Computed values

DFT (PBEsol) gives Ga3AlAsSb3 (Cm) (remark: doubtful: the gap is so narrow that the bands may be crossed or inverted) a calculated band gap of 0.09 eV.

HSE06 hybrid DFT gives KOsO3 (Pm-3m) a calculated band gap of 1.73 eV.